Computed values

Formula & Space group & System & Method & Result \\
\hline
Al$_2$V$_2$O$_7$ & C2/c, no. 15 & T/K = 600 & r2SCAN+U & cubic forces at classical thermal displacements percent of harmonic 20; four phonon percent of heat carrying phonons scattering 17; tunnelling percent of conductivity 42 \\
Tl2Mn3Cl8 & C2/m & at 300 K & r2SCAN+U+rVV10 & cubic forces at classical thermal displacements percent of harmonic 26; four phonon percent of heat carrying phonons scattering 11; tunnelling percent of conductivity 30 \\
orthorhombic BZBP & Pmn2$_1$ & at a temperature of 300 K & r2SCAN & cubic forces at classical thermal displacements percent of harmonic 13; four phonon percent of heat carrying phonons scattering 10; tunnelling percent of conductivity 26 \\
CoSbS & Pbca, no. 61 & T/K = 300 & r2SCAN & cubic forces at classical thermal displacements percent of harmonic 13; four phonon percent of heat carrying phonons scattering 2; tunnelling percent of conductivity 1 \\
Rb$_2$Nb$_3$Cl$_9$ & C2/m, no. 12 & T/K = 600 & r2SCAN+rVV10 & cubic forces at classical thermal displacements percent of harmonic 25; four phonon percent of heat carrying phonons scattering 21; tunnelling percent of conductivity 55 \\
Sr$_6$CaSn(BO$_3$)$_6$ & R$\bar{3}$, no. 148 & T/K = 300 & r2SCAN & cubic forces at classical thermal displacements percent of harmonic 14; four phonon percent of heat carrying phonons scattering 11; tunnelling percent of conductivity 25 \\
CrSbS$_4$ & C2/m, no. 12 & T/K = 600 & r2SCAN+rVV10 & cubic forces at classical thermal displacements percent of harmonic 22; four phonon percent of heat carrying phonons scattering 8; tunnelling percent of conductivity 1 \\
Mg$_2$VN$_3$ & Cmc2$_1$, no. 36 & T/K = 600 & r2SCAN & cubic forces at classical thermal displacements percent of harmonic 20; four phonon percent of heat carrying phonons scattering 7; tunnelling percent of conductivity 4 \\
scheelite-type BaWO$_4$ & I4$_1$/a, no. 88 & T/K = 300 & r2SCAN & cubic forces at classical thermal displacements percent of harmonic 15; four phonon percent of heat carrying phonons scattering 10; tunnelling percent of conductivity 8 \\
Sr3CaTe4 & Cmmm & at 300 K & r2SCAN+rVV10 & cubic forces at classical thermal displacements percent of harmonic 20; four phonon percent of heat carrying phonons scattering 12; tunnelling percent of conductivity 2 \\
K$_3$Cu$_2$O$_4$ & Cmcm, no. 63 & T/K = 600 & r2SCAN & cubic forces at classical thermal displacements percent of harmonic 29; four phonon percent of heat carrying phonons scattering 19; tunnelling percent of conductivity 28 \\
Y$_2$TeSe$_2$ & Immm, no. 71 & T/K = 600 & r2SCAN+rVV10 & cubic forces at classical thermal displacements percent of harmonic 26; four phonon percent of heat carrying phonons scattering 26; tunnelling percent of conductivity 7 \\
PdGeF6 & R-3 & at 600 K & r2SCAN & cubic forces at classical thermal displacements percent of harmonic 25; four phonon percent of heat carrying phonons scattering 26; tunnelling percent of conductivity 12 \\
Zn2GeSiN4 & I-4 & at 300 K & r2SCAN & cubic forces at classical thermal displacements percent of harmonic 13; four phonon percent of heat carrying phonons scattering 4; tunnelling percent of conductivity 0.00 \\
AgInSbSe$_4$ & Imma, no. 74 & T/K = 300 & r2SCAN+rVV10 & cubic forces at classical thermal displacements percent of harmonic 22; four phonon percent of heat carrying phonons scattering 13; tunnelling percent of conductivity 21 \\
ε-NiIn & - & T/K = 300 & r2SCAN & cubic forces at classical thermal displacements percent of harmonic 19; four phonon percent of heat carrying phonons scattering 8; tunnelling percent of conductivity 3 \\
Sr2SnO4 & P42/ncm & at 300 K & r2SCAN & cubic forces at classical thermal displacements percent of harmonic 15; four phonon percent of heat carrying phonons scattering 13; tunnelling percent of conductivity 23 \\
K$_2$LiCoH$_6$ & P$\bar{3}$m1, no. 164 & T/K = 300 & r2SCAN & cubic forces at classical thermal displacements percent of harmonic 20; tunnelling percent of conductivity 2 \\
Al$_2$Se$_2$S & Imm2, no. 44 & T/K = 300 & r2SCAN+rVV10 & cubic forces at classical thermal displacements percent of harmonic 17; four phonon percent of heat carrying phonons scattering 11; tunnelling percent of conductivity 0.00 \\
NaAuO$_2$ & Cmcm, no. 63 & T/K = 300 & r2SCAN & cubic forces at classical thermal displacements percent of harmonic 15; four phonon percent of heat carrying phonons scattering 20; tunnelling percent of conductivity 5 \\
NaCa$_3$RuO$_6$ & R$\bar{3}$c, no. 167 & T/K = 600 & r2SCAN & cubic forces at classical thermal displacements percent of harmonic 23; four phonon percent of heat carrying phonons scattering 12; tunnelling percent of conductivity 27 \\
Lu$_2$Si$_2$O$_7$ & P2$_1$/c, no. 14 & T/K = 300 & r2SCAN & cubic forces at classical thermal displacements percent of harmonic 13; four phonon percent of heat carrying phonons scattering 8; tunnelling percent of conductivity 4 \\
HfZrO$_4$ & Cmmm, no. 65 & T/K = 300 & r2SCAN & cubic forces at classical thermal displacements percent of harmonic 14; four phonon percent of heat carrying phonons scattering 6; tunnelling percent of conductivity 1 \\
Al$_2$Se$_3$ & Imm2, no. 44 & T/K = 600 & r2SCAN+rVV10 & cubic forces at classical thermal displacements percent of harmonic 24; four phonon percent of heat carrying phonons scattering 21; tunnelling percent of conductivity 2 \\
Tb$_2$O(SeO$_3$)$_2$ & P4$_2$/ncm, no. 138 & T/K = 300 & r2SCAN & cubic forces at classical thermal displacements percent of harmonic 14; four phonon percent of heat carrying phonons scattering 5; tunnelling percent of conductivity 13 \\
olivine-type MgAl$_2$S$_4$ & - & T/K = 300 & r2SCAN & cubic forces at classical thermal displacements percent of harmonic 16; four phonon percent of heat carrying phonons scattering 5; tunnelling percent of conductivity 8 \\
InCr(BO$_3$)$_2$ & R$\bar{3}$, no. 148 & T/K = 600 & r2SCAN+U & cubic forces at classical thermal displacements percent of harmonic 18; four phonon percent of heat carrying phonons scattering 7; tunnelling percent of conductivity 4 \\
orthorhombic MgGeN$_2$ & - & T/K = 600 & r2SCAN & cubic forces at classical thermal displacements percent of harmonic 19; four phonon percent of heat carrying phonons scattering 5; tunnelling percent of conductivity 2 \\
FeAsO$_4$ & P$\bar{1}$, no. 2 & T/K = 300 & r2SCAN+U & cubic forces at classical thermal displacements percent of harmonic 16; four phonon percent of heat carrying phonons scattering 9; tunnelling percent of conductivity 3 \\
MgHg$_2$Cd$_2$Te$_5$ & I$\bar{4}$m2, no. 119 & T/K = 300 & r2SCAN+rVV10 & cubic forces at classical thermal displacements percent of harmonic 26; four phonon percent of heat carrying phonons scattering 40; tunnelling percent of conductivity 13 \\
BaMnS$_2$ & Cmcm, no. 63 & T/K = 300 & r2SCAN+rVV10 & cubic forces at classical thermal displacements percent of harmonic 20; four phonon percent of heat carrying phonons scattering 22; tunnelling percent of conductivity 8 \\
TiMnCoSn & F$\bar{4}$3m, no. 216 & T/K = 300 & r2SCAN & cubic forces at classical thermal displacements percent of harmonic 18; four phonon percent of heat carrying phonons scattering 7; tunnelling percent of conductivity 9 \\